| Crystal | Symmetry | Method | Result |
|---|---|---|---|
| La₃Ga₄Sn₂ | No. 12 | PET-OMat-S (machine-learned potential) | volume 26.2 Å3/atom |
| K₂RaMnV₂O₈ | No. 164 | r2SCAN+U shifted to the HSE06 gap | ordinary refractive index at 589 nm 1.98; index of refraction for c-polarized light (589 nm) 2.00 |
| hafnium ditelluride (HfTe₂) | No. 166 | r2SCAN+rVV10 | volume 31.7 Å3/atom |
| Mg2ZnAl3 | R-3m | r2SCAN | CIELAB lightness L* 92; CIELAB a* 0.00; CIELAB b* -2; metric chroma C*ab 2 |
| TlUSbO6 | Imma | r2SCAN shifted to the HSE06 gap | RI (long-wavelength limit) 2.01; optical dielectric constant 4.05; real refractive index (589 nm) 2.07; zero-frequency electronic birefringence Δn(0) 0.026; birefringence value (Δn) at λ = 589 nm 0.038; reciprocal dispersive power 22 |
| ZnGeAsP | No. 24 | r2SCAN | hole effective mass along the a axis 0.36 m0; hole eff. mass (c direction) 0.36 m0; hole mass along the b-axis 0.38 m0 |
| Ti2CAs | P63/mmc | r2SCAN | CIELAB lightness L* 73; CIELAB a* 3; CIELAB b* 1; metric chroma C*ab 3 |
| NiGeSbO₆ | No. 163 | r2SCAN+U | largest on-site spin moment (sphere-integrated) 1.77 μ_B; min E(other magnetic orders) − min E(altermagnetic orders) -107 meV per magnetic atom |